Computed values

r2SCAN+rVV10 gives C24H24CuN6O8S2 (P-1) an electron effective mass for density of states calculations of 7.6 m0, an effective density of states at the conduction band edge at 300 K of 5.3e+20 cm⁻³, an energy offset of the next same-spin conduction band of 0.84 eV, an exchange splitting between the conduction band minima of the two spin channels of 0.86 eV, a hole eff. mass of 1.4 m0 and a density-of-states mass md* for holes of 1.2 m0. r2SCAN+U+rVV10 predicts that BiCrO4 (P2/c) has a total spin moment (SOC included) of 0.99 μB per formula unit. r2SCAN+rVV10 shifted to the HSE06 gap predicts that RbKZn2P2 (P-3m1) has a refractive index for 589 nm light polarised normal to the c axis of 3.23 and a refractive index nc at 589 nm of 2.31. r2SCAN+rVV10 predicts that LaTeS (P4/nmm) has an electronic density of states N(EF) with SO coupling of 0.23 per eV per atom. HISS predicts that FeIr7 (Fm-3m) (at 5 GPa) (remark: not the ground state; doubtful) has a density of states within about 0.2 eV of the Fermi energy of 0.551 states/eV per atom. SCAN+rVV10 predicts that Cd4MgSe5 (I-4) has a mh* (harmonic average over directions) of 0.292 m0. r2SCAN+U predicts that AgPuO4 (C2/m) has a ρλ along the worst axis of 229 ×10⁻¹⁶ Ω m². r2SCAN+rVV10 gives BaFe2Se3 (Pm) a formation energy per atom of -1.1 eV/atom. r²SCAN gives Zr3NbSb (C2/m) an electronic density of states N(EF) with SO coupling of 0.97 per eV per atom. HSE06 predicts that Ag3ZrF7 (Cm) has a computed smallest valence-to-conduction band separation at the same k-point of 3.55 eV, a computed band gap with SOC of 3.45 eV and a computed Eg^dir (with SOC) of 3.49 eV. r2SCAN+SOC gives Ba2GaRuO6 (Fm-3m) a magnetocrystalline anisotropy K of 0.25 MJ/m³ and a magnetocrystalline energy of 0.20 meV per magnetic atom. GGA-PBEsol predicts that the V_Ba^{0} defect in Na16Ba6N (Im-3m) (46-atom supercell, elemental reference states) has an energy of formation of 0.6 eV. r²SCAN predicts that SrLa2Mn6Ge6 (I4/mmm) has a formation energy per atom of -0.6 eV/atom. GGA-PBEsol gives Sc2In2YN5 (R-3m) (remark: doubtful) a static dielectric constant κ of 49. HSE06 predicts that zinc orthotitanate (Zn2TiO4) (Fd-3m) has a computed smallest valence-to-conduction band separation at the same k-point of 5.33 eV and a computed band gap with SOC of 5.15 eV. When it is measured, the optical gap is 3.56 eV (cubic inverse spinel, direct Tauc plot, phase assigned within multiphase powder, diffuse reflectance Tauc plot) and the optical gap is 3.44 eV (cubic inverse spinel, direct Tauc plot, phase assigned within multiphase powder, diffuse reflectance Tauc plot). r²SCAN predicts that TiMn2Rh3 (P4/mmm) has a ρλ along the worst axis of 33.2 ×10⁻¹⁶ Ω m². r2SCAN+SOC predicts that holes in Rb2TiF6 (P63mc) (remark: The holes are so heavy that they may hop rather than move in bands, which the calculation assumes) has a max. power factor/τ (T = 300 K) of 6.1 ×10¹⁰ W/(m K² s), a max. power factor/τ (T = 600 K) of 5.9 ×10¹⁰ W/(m K² s) and a max. power factor/τ (T = 900 K) of 5.3 ×10¹⁰ W/(m K² s). r2SCAN with HSE06 band edges predicts that the P_Al defect in ordered In0.75Al0.25P (P-43m) has an unpaired electron number in the q = +2 state of 0.00, an unpaired electron number in the q = +1 state of 1, an unpaired electron number in the q = 0 state of 0.00 and an unpaired electron number in the q = -1 state of 1. r²SCAN predicts that Ti2Ni2Sb (P4/mbm) has a reflectivity (450 nm) of 57 %, a reflectivity (550 nm) of 61 %, a reflectivity (633 nm) of 60 % and a reflectivity (650 nm) of 60 %. r²SCAN predicts that MgFe2SnO6 (R3) has a Curie temperature (Tc) of 575 K, a molecular-field ordering temperature of 789 K, a Curie-Weiss temperature θCW of -758 K and a magnon energy bandwidth of 90 meV. r²SCAN gives tetragonal Ba2YCu3O6 (at 600 kelvin) a phonon frequency below which 50% of the heat is carried of 76 cm⁻¹ and a phonon frequency below which 90% of the heat is carried of 311 cm⁻¹. r²SCAN predicts that CaScPuO6 (P-31c) has an energy above the convex hull of 44 meV per atom, a cohesive energy of the solid of 5.95 eV/atom, a density of 5.61 g/cm³ and a formation energy per atom including spin-orbit coupling of -3.093 eV/atom. r²SCAN predicts that the (111) surface of Lu2Zr2O7 (C2/m) has an E_surf of 1.0 J/m^2. vdW-DF3-opt2 predicts that the (010) surface of BaPtBi3 (Pmn21) (19.6 Å film) has a computed band gap of 0.0 eV. PET-OMat-S (machine-learned potential) predicts that Fe3Co2 (I4/mmm) has a formation energy per atom of 0.0 eV/atom. HSE06 predicts that Rb2KCaBr5 (Immm) has a computed band gap of 4.8 eV. r2SCAN+rVV10 predicts that La2PSe (Pmmn) has an electronic density of states at the Fermi level N(EF) of 0.34 per eV per atom. HISS gives TaNb5W4Mo4 (Amm2) a computed band gap of 0.0 eV. r²SCAN gives SrLaPt2 (Amm2) a 11 component of the elastic stiffness tensor in Voigt notation of 95.8 GPa, a 12 component of the elastic stiffness tensor in Voigt notation of 63.8 GPa, a 13 component of the elastic stiffness tensor in Voigt notation of 53.7 GPa, a 22 component of the elastic stiffness tensor in Voigt notation of 103 GPa, a 23 component of the elastic stiffness tensor in Voigt notation of 45.2 GPa and a 33 component of the elastic stiffness tensor in Voigt notation of 95.5 GPa. r²SCAN predicts that Sr3Sc2O5Se (P4/mmm) has a computed band gap of 3.7 eV. GGA-PBEsol predicts that In4GaAsSb4 (Imm2) ((001)-plane biaxial strain: -2.4%) (remark: without LO-TO splitting) has an ω_max(Γ) of 213 cm⁻¹. r2SCAN+rVV10 gives a (110)-oriented Mg2CdTeSe2 surface (Cmc2_1) (top layer MgSe, then CdTe) a displacement of surface magnesium atoms away from the middle of the slab of -0.52 angstrom and a displacement of surface selenium atoms away from the middle of the slab of 0.11 angstrom.